Formula, Symmetry, Functional, Remark, Result
defect chalcopyrite CdAl2S4, I-4, r²SCAN, -, magnetic moment per formula unit 0.00 μB
monoclinic NOClF4, Cm, r2SCAN+D4, -, net moment 0.00 μB/formula unit
tetragonal K2Cu2TiTe4 (potassium copper titanium telluride), P42/mcm, r²SCAN, -, net moment m per formula unit 0.00 Bohr magnetons
fluorite-type PtAl2, Fm-3m, r²SCAN, -, total magnetic moment 0.00 μB/formula unit
trigonal VBr2 (vanadium bromide), P-3m1, BEEF-vdW, other calculations of this phase find no net moment, magnetic moment 3.0 μB/formula unit
cubic FeIr2Ge (iron iridium germanide), Fm-3m, LDA (VWN), another spin order may be lower, net magnetic moment 3.63 μB per formula unit
tetragonal BaLaFeTaO6, I-4, PBEsol+SOC, another spin order may be lower, magnetic moment 4.00 μB per formula unit
orthorhombic VMnP (vanadium manganese phosphide), Pnma, r2SCAN+rVV10, -, magnetic moment 0.00 μB/formula unit
tetragonal GdSc2ZnN (gadolinium scandium zinc nitride), P4/mmm, mBEEF, another spin order may be lower, magnetic moment 7.60 μB per formula unit
rhombohedral Tl2Mg2S3 (thallium magnesium sulfide), R-3m, GGA-PBEsol, -, magnetic moment per formula unit 0.00 μB
trigonal RbKMnCl6 (rubidium potassium manganese chloride), P312, r2SCAN+U+rVV10, -, net moment 3.00 μB/formula unit
orthorhombic BaSi2O2N2, Pbcn, r²SCAN, -, total spin moment 0.00 μB per formula unit
monoclinic SbVS4, C2/m, r2SCAN+rVV10, other calculations of this phase find no net moment, magnetic moment 1.75 μB per formula unit
monoclinic LiPa3O8 (lithium protactinium oxide), C2, HSE, -, total spin moment 0.00 μB/formula unit
orthorhombic Mg3O2S, Pmc21, r2SCAN+rVV10, -, magnetic moment per formula unit 0.00 μB
rhombohedral Eu4SeTe3, R-3m, r2SCAN+SOC, another spin order may be lower, magnetic moment 27.86 μB per formula unit
orthorhombic MnVO4 (manganese vanadium oxide), Cmcm, r2SCAN+U, -, magnetic moment 0.00 μB/formula unit
monoclinic LaGa4Ge2 (lanthanum gallium germanide), C2, r²SCAN, -, total spin moment 0.00 μB per formula unit
La4NiN2, Cmcm, r²SCAN, the magnetic order is undecided, total spin moment 0.49 μB per formula unit
tetragonal CuFeSe2 (copper iron selenide), I-42d, r²SCAN, -, magnetic moment per formula unit 0.00 μB
UTa4N5, R-3m, r²SCAN, the magnetic order is undecided, total spin moment 2.03 μB per formula unit
hexagonal GdPtGe (gadolinium platinum germanide), P-6m2, r²SCAN, the magnetic order is undecided, magnetic moment per formula unit 7.2 μB
monoclinic Eu4O4SeS, C2/m, GGA-PBEsol, another spin order may be lower, magnetic moment 24.0 μB per formula unit
monoclinic Hf7As4 (hafnium arsenide), C2/m, r²SCAN, the magnetic order is undecided, total spin moment 0.56 μB per formula unit